compound & symmetry & theory & m_e* [m₀] \\
\hline
C17H17NO2S & P21 & r²SCAN+rVV10 & 3.30 \\
triclinic SnV2(P2O7)2 & #1 & r²SCAN+U & 16.00 \\